Crystal  Space group  Case  Functional  Result
NbWMo  P3m1  -  DFT-r2SCAN  plasma frequency 7.63 eV; RMS Fermi velocity 9.12 ×10⁵ m/s; figure of merit ρ0λ 7.98 ×10⁻¹⁶ Ω m²; minimum plasma frequency 7.54 eV; ħω_p (max) 7.80 eV; product of bulk resistivity and mean free path (ρ0λ) along the optimal axis 7.70 ×10⁻¹⁶ Ω m²
BiSb3S3  R-3m  (0001) in-plane biaxial strain of +1%  rVV10  atomic volume 28.2 Å^3/atom
KSnFI2  P2_1/m  -  r²SCAN+D3(BJ)  calculated minimum vertical band gap 2.963 eV
ZrPdAg  P63/mmc  -  DFT-r2SCAN  dNN(Zr–Pd) 2.74 Å; shortest Ag–Ag distance 2.78 Å